compound & space group & method & result \\
\hline
Sc3ZrO & Cm & DFT-r2SCAN & convex hull distance ΔE_hull 34 meV/atom; cohesive energy Ec 5.38 eV atom⁻¹; density of states at the Fermi level 0.59 per eV per atom; bare Sommerfeld coefficient 7.00 mJ/(mol K²); density 4.19 g/cm^3 \\
Al6WTa & P4/mmm & DFT-r2SCAN & convex hull distance ΔE_hull 32 meV/atom; cohesive energy Ec 4.94 eV atom⁻¹; density of states at the Fermi level 0.40 per eV per atom; bare Sommerfeld coefficient 7.60 mJ/(mol K²); density 7.16 g/cm^3; formation energy per atom including spin-orbit coupling -0.241 eV atom⁻¹ \\
Rh3Zr2Hf & Immm & DFT-r2SCAN & convex hull distance ΔE_hull 0.0 meV/atom; cohesive energy Ec 6.59 eV atom⁻¹; density of states at the Fermi level 0.40 per eV per atom; bare Sommerfeld coefficient 5.58 mJ/(mol K²); density 10.37 g/cm^3; formation energy per atom including spin-orbit coupling -0.916 eV atom⁻¹ \\
UCuCsS4 & P21/m & r2SCAN+rVV10 & convex hull distance ΔE_hull 61 meV/atom; cohesive energy Ec 4.55 eV atom⁻¹; density of states at the Fermi level 0.27 per eV per atom; bare Sommerfeld coefficient 4.41 mJ/(mol K²); density 5.57 g/cm^3; formation energy per atom including spin-orbit coupling -1.243 eV atom⁻¹ \\
Au3Sr2Ba2 & I213 & DFT-r2SCAN & convex hull distance ΔE_hull 24 meV/atom; cohesive energy Ec 3.26 eV atom⁻¹; density of states at the Fermi level 0.65 per eV per atom; bare Sommerfeld coefficient 10.78 mJ/(mol K²); density 7.21 g/cm^3; formation energy per atom including spin-orbit coupling -0.698 eV atom⁻¹ \\
SnMgBa3 & P21/c & DFT-r2SCAN & convex hull distance ΔE_hull 59 meV/atom; cohesive energy Ec 2.65 eV atom⁻¹; density of states at the Fermi level 0.59 per eV per atom; bare Sommerfeld coefficient 6.95 mJ/(mol K²); density 4.27 g/cm^3; formation energy per atom including spin-orbit coupling -0.432 eV atom⁻¹ \\
Sc8P3S4 & C2/m & DFT-r2SCAN & convex hull distance ΔE_hull 16 meV/atom; cohesive energy Ec 5.46 eV atom⁻¹; density of states at the Fermi level 0.41 per eV per atom; bare Sommerfeld coefficient 14.7 mJ/(mol K²); density 3.39 g/cm^3 \\
Al2Ni8Mn & C2/m & DFT-r2SCAN & convex hull distance ΔE_hull 78 meV/atom; cohesive energy Ec 4.62 eV atom⁻¹; density of states at the Fermi level 0.65 per eV per atom; bare Sommerfeld coefficient 16.9 mJ/(mol K²); density 7.81 g/cm^3 \\
Y3SbSe & Pnma & r2SCAN+rVV10 & convex hull distance ΔE_hull 44 meV/atom; cohesive energy Ec 5.07 eV atom⁻¹; density of states at the Fermi level 0.51 per eV per atom; bare Sommerfeld coefficient 6.00 mJ/(mol K²); density 5.83 g/cm^3; formation energy per atom including spin-orbit coupling -1.367 eV atom⁻¹ \\
Fe2Sc6Te & Immm & DFT-r2SCAN & convex hull distance ΔE_hull 123 meV/atom; cohesive energy Ec 4.22 eV atom⁻¹; density of states at the Fermi level 0.80 per eV per atom; bare Sommerfeld coefficient 17.01 mJ/(mol K²); density 4.45 g/cm^3; formation energy per atom including spin-orbit coupling -0.242 eV atom⁻¹ \\
Fe6MnV & Pm-3 & DFT-r2SCAN & convex hull distance ΔE_hull 118 meV/atom; cohesive energy Ec 4.44 eV atom⁻¹; density of states at the Fermi level 0.57 per eV per atom; bare Sommerfeld coefficient 10.80 mJ/(mol K²); density 7.49 g/cm^3 \\
Hf2CTe & P63/mmc & DFT-r2SCAN & convex hull distance ΔE_hull 23 meV/atom; cohesive energy Ec 6.59 eV atom⁻¹; density of states at the Fermi level 0.18 per eV per atom; bare Sommerfeld coefficient 1.68 mJ/(mol K²); density 11.74 g/cm^3; formation energy per atom including spin-orbit coupling -0.935 eV atom⁻¹ \\
DyTc2 & P63/mmc & DFT-r2SCAN & convex hull distance ΔE_hull 0.0 meV/atom; density of states at the Fermi level 1.12 per eV per atom; bare Sommerfeld coefficient 7.92 mJ/(mol K²); density 10.9 g/cm^3 \\
ScGeTe3 & P21/m & r2SCAN+rVV10 & convex hull distance ΔE_hull 100 meV/atom; cohesive energy Ec 3.81 eV atom⁻¹; density of states at the Fermi level 0.48 per eV per atom; bare Sommerfeld coefficient 5.65 mJ/(mol K²); density 5.69 g/cm^3; formation energy per atom including spin-orbit coupling -0.646 eV atom⁻¹ \\
Zn6AuCu & P-1 & DFT-r2SCAN & convex hull distance ΔE_hull 56 meV/atom; cohesive energy Ec 2.10 eV atom⁻¹; density of states at the Fermi level 0.23 per eV per atom; bare Sommerfeld coefficient 4.24 mJ/(mol K²); density 9.40 g/cm^3; formation energy per atom including spin-orbit coupling -0.083 eV atom⁻¹ \\
Al3Y2 & Fdd2 & DFT-r2SCAN & convex hull distance ΔE_hull 44 meV/atom; cohesive energy Ec 4.30 eV atom⁻¹; density of states at the Fermi level 0.72 per eV per atom; bare Sommerfeld coefficient 8.50 mJ/(mol K²); density 3.81 g/cm^3 \\
La3NTeSe & P21/m & r2SCAN+rVV10 & convex hull distance ΔE_hull 76 meV/atom; cohesive energy Ec 5.63 eV atom⁻¹; density of states at the Fermi level 0.33 per eV per atom; bare Sommerfeld coefficient 4.68 mJ/(mol K²); density 5.81 g/cm^3; formation energy per atom including spin-orbit coupling -1.851 eV atom⁻¹ \\
PtLaCa2Sr & P4/mmm & DFT-r2SCAN & convex hull distance ΔE_hull 32 meV/atom; cohesive energy Ec 3.63 eV atom⁻¹; density of states at the Fermi level 0.56 per eV per atom; bare Sommerfeld coefficient 6.60 mJ/(mol K²); density 4.35 g/cm^3; formation energy per atom including spin-orbit coupling -0.492 eV atom⁻¹ \\
Al2GaAg3 & Pmmn & DFT-r2SCAN & convex hull distance ΔE_hull 25 meV/atom; cohesive energy Ec 3.12 eV atom⁻¹; density of states at the Fermi level 0.25 per eV per atom; bare Sommerfeld coefficient 3.54 mJ/(mol K²); density 7.50 g/cm^3 \\
Zn2AuZr & F-43m & DFT-r2SCAN & convex hull distance ΔE_hull 53 meV/atom; cohesive energy Ec 3.39 eV atom⁻¹; density of states at the Fermi level 0.32 per eV per atom; bare Sommerfeld coefficient 3.04 mJ/(mol K²); density 10.28 g/cm^3; formation energy per atom including spin-orbit coupling -0.392 eV atom⁻¹ \\
Zr2Hf4Sc3 & P-1 & DFT-r2SCAN & convex hull distance ΔE_hull 44 meV/atom; cohesive energy Ec 5.40 eV atom⁻¹; density of states at the Fermi level 0.80 per eV per atom; bare Sommerfeld coefficient 17.01 mJ/(mol K²); density 8.27 g/cm^3; formation energy per atom including spin-orbit coupling 0.031 eV atom⁻¹ \\
SnIn3Sr4 & Pmm2 & DFT-r2SCAN & convex hull distance ΔE_hull 25 meV/atom; cohesive energy Ec 2.84 eV atom⁻¹; density of states at the Fermi level 0.32 per eV per atom; bare Sommerfeld coefficient 5.92 mJ/(mol K²); density 4.71 g/cm^3; formation energy per atom including spin-orbit coupling -0.636 eV atom⁻¹ \\
PtMg4La & Pmma & DFT-r2SCAN & convex hull distance ΔE_hull 20 meV/atom; cohesive energy Ec 3.24 eV atom⁻¹; density of states at the Fermi level 0.69 per eV per atom; bare Sommerfeld coefficient 9.78 mJ/(mol K²); density 5.05 g/cm^3; formation energy per atom including spin-orbit coupling -0.483 eV atom⁻¹ \\
Al2AuPdLa & P4/nmm & DFT-r2SCAN & convex hull distance ΔE_hull 0.0 meV/atom; cohesive energy Ec 4.61 eV atom⁻¹; density of states at the Fermi level 0.55 per eV per atom; bare Sommerfeld coefficient 6.50 mJ/(mol K²); density 8.15 g/cm^3; formation energy per atom including spin-orbit coupling -0.899 eV atom⁻¹ \\
Sc5Zr4Ag & P4/mmm & DFT-r2SCAN & convex hull distance ΔE_hull 55 meV/atom; cohesive energy Ec 4.59 eV atom⁻¹; density of states at the Fermi level 1.06 per eV per atom; bare Sommerfeld coefficient 24.9 mJ/(mol K²); density 5.04 g/cm^3 \\
Ba3RuO6 & C2/m & DFT-r2SCAN & convex hull distance ΔE_hull 59 meV/atom; cohesive energy Ec 5.21 eV atom⁻¹; density of states at the Fermi level 0.48 per eV per atom; bare Sommerfeld coefficient 11.3 mJ/(mol K²); density 6.06 g/cm^3 \\
PtNiFeV & I-4m2 & DFT-r2SCAN & convex hull distance ΔE_hull 70 meV/atom; cohesive energy Ec 5.24 eV atom⁻¹; density of states at the Fermi level 0.76 per eV per atom; bare Sommerfeld coefficient 7.20 mJ/(mol K²); density 11.68 g/cm^3; formation energy per atom including spin-orbit coupling -0.321 eV atom⁻¹ \\
Nb4Al2CN & P-3m1 & DFT-r2SCAN & convex hull distance ΔE_hull 82 meV/atom; cohesive energy Ec 6.36 eV atom⁻¹; density of states at the Fermi level 0.29 per eV per atom; bare Sommerfeld coefficient 5.44 mJ/(mol K²); density 6.58 g/cm^3 \\
SnGe7 & P-43m & DFT-r2SCAN & convex hull distance ΔE_hull 35 meV/atom; cohesive energy Ec 3.77 eV atom⁻¹; density of states at the Fermi level 0.006 per eV per atom; bare Sommerfeld coefficient 0.104 mJ/(mol K²); density 5.35 g/cm^3; formation energy per atom including spin-orbit coupling 0.035 eV atom⁻¹ \\
RbCoOsP2 & I-4m2 & DFT-r2SCAN & convex hull distance ΔE_hull 0.0 meV/atom; cohesive energy Ec 4.64 eV atom⁻¹; density of states at the Fermi level 0.31 per eV per atom; bare Sommerfeld coefficient 3.70 mJ/(mol K²); density 6.51 g/cm^3; formation energy per atom including spin-orbit coupling -0.557 eV atom⁻¹ \\
Sc2Lu2Si2C & I4/mmm & DFT-r2SCAN & convex hull distance ΔE_hull 0.0 meV/atom; cohesive energy Ec 5.64 eV atom⁻¹; density of states at the Fermi level 0.06 per eV per atom; bare Sommerfeld coefficient 1.05 mJ/(mol K²); density 6.12 g/cm^3 \\
Al2Rh & I4/mmm & DFT-r2SCAN & convex hull distance ΔE_hull 43 meV/atom; cohesive energy Ec 5.04 eV atom⁻¹; density of states at the Fermi level 0.26 per eV per atom; bare Sommerfeld coefficient 1.86 mJ/(mol K²); density 6.22 g/cm^3 \\